Li2ZnSi (P63/mmc) / r2SCAN / volume of the conventional unit cell (Z = 2): 124.9 Å³ / volume per atom: 15.61 Å³
RbNbO<sub>3</sub> (rubidium niobate) (P4mm) / r2SCAN / volume of the conventional unit cell: 81.10 Å³ / number of atoms in the cell: 5
V6Fe3B (Cmcm) / r2SCAN / volume of the conventional unit cell (Z = 4): 484.8 Å³
K2Sr(O2)2 (I-42d) / r2SCAN / volume of the conventional unit cell (28 atoms): 507.9 Å³
Ta<sub>2</sub>MoWS<sub>3</sub>Se<sub>5</sub> (Cm) / r2SCAN+D3(BJ) / volume of the conventional unit cell: 489.2 Å³ / number of atoms in the cell: 24
Al2TeS (P4/mmm) / PBEsol / volume of the conventional unit cell: 84.02 Å³ / number of formula units Z: 1
ScTa40Sb8Se8 (C2) / r2SCAN / volume of the conventional unit cell (Z = 2): 2362 Å³
BiSCl (bismuth sulfochloride) (P3m1) / vdW-DF3-opt1 / volume of the conventional unit cell: 82.16 Å³ / number of formula units Z: 1
V<sub>2</sub>TaC<sub>2</sub> (C2/c) / r2SCAN / volume of the conventional unit cell: 222.5 Å³ / number of formula units Z: 4
K2NaTiOF5 (I4mm) / PBEsol / volume of the conventional unit cell: 288.7 Å³ / number of formula units Z: 2
MgNiO<sub>3</sub> (R-3) / r2SCAN+U / volume of the conventional unit cell (hexagonal axes): 278.7 Å³ / number of formula units Z: 6
Fe2Si2O7 (P21/c) / r2SCAN+U / volume of the conventional unit cell: 664.8 Å³ / number of atoms in the cell: 44 / volume per atom: 15.11 Å³
KCsO (P4/nmm) / PBEsol / volume of the conventional unit cell (6 atoms): 161.0 Å³
delafossite CuAlO2 (R-3m) / RPBE / volume of the conventional unit cell (hexagonal axes, Z = 3): 126.5 Å³ / volume per atom: 10.54 Å³
Pt<sub>2</sub>Zn<sub>2</sub>Si (P-3m1) / PBEsol / volume of the conventional unit cell (Z = 1): 77.11 Å³ / volume per atom: 15.42 Å³
Y<sub>2</sub>SiS (I4<sub>1</sub>/amd) / PBEsol / volume of the conventional unit cell (Z = 4): 355.6 Å³
CaIr<sub>3</sub>Si<sub>2</sub> (P6/mmm) / r2SCAN / volume of the conventional unit cell (Z = 1): 97.68 Å³ / volume per atom: 16.28 Å³
ScHf<sub>3</sub>Zr<sub>2</sub> (P-62m) / r2SCAN / volume of the conventional unit cell (6 atoms): 137.5 Å³
BaPt2Al2 (I4/mmm) / r2SCAN / volume of the conventional unit cell: 216.9 Å³ / number of atoms in the cell: 10 / volume per atom: 21.69 Å³
AgPd<sub>2</sub>Sn (P4mm) / r2SCAN-L / volume of the conventional unit cell: 71.35 Å³ / number of atoms in the cell: 4 / volume per atom: 17.84 Å³
Ag5AsO6 (C2/m) / r2SCAN / volume of the conventional unit cell (24 atoms): 303.8 Å³
Sr<sub>6</sub>Ni<sub>2</sub>AsCl<sub>5</sub> (I4/mmm) / r2SCAN+rVV10 / volume of the conventional unit cell (Z = 2): 845.0 Å³ / volume per atom: 30.18 Å³
HfZrMo<sub>2</sub>N<sub>4</sub> (P4/mmm) / MACE-MPA-0 (machine-learned potential) / volume of the conventional unit cell: 89.76 Å³ / number of formula units Z: 1
InAu<sub>2</sub>ZnAl (P3m1) / LDA / volume of the conventional unit cell: 92.13 Å³ / number of atoms in the cell: 5 / volume per atom: 18.43 Å³
SiZr3O8 (P-4m2) / MACE-MPA-0 (machine-learned potential) / volume of the conventional unit cell: 135.0 Å³ / number of atoms in the cell: 12
PtReS3Se (P3m1) / PBE+D3(BJ) / volume of the conventional unit cell (6 atoms): 108.6 Å³
Cu2SnBi (P-6m2) / MACE-MPA-0 (machine-learned potential) / volume of the conventional unit cell (4 atoms): 82.45 Å³ / volume per atom: 20.61 Å³
Na<sub>2</sub>B<sub>3</sub>N<sub>3</sub>S (P321) / r2SCAN+rVV10 / volume of the conventional unit cell: 125.7 Å³ / number of formula units Z: 1
Ca<sub>2</sub>TiSiO<sub>6</sub> (P4/mmm) / PBE / volume of the conventional unit cell (Z = 1): 105.4 Å³
AuGaTe2 (C2/m) / PET-MAD-S 1.6 (machine-learned potential) (remark: doubtful: it relaxed to a cell whose proportions differ from the given one's by over 8%) / volume of the conventional unit cell (8 atoms): 207.1 Å³
BaSrI<sub>4</sub> (R-3m) / SevenNet-l3i5 (machine-learned potential) / volume of the conventional unit cell (hexagonal axes, 18 atoms): 835.1 Å³ / volume per atom: 46.40 Å³
LaOs<sub>2</sub>Cd<sub>2</sub>C (P4/mmm) / HSE06 / volume of the conventional unit cell (Z = 1): 107.4 Å³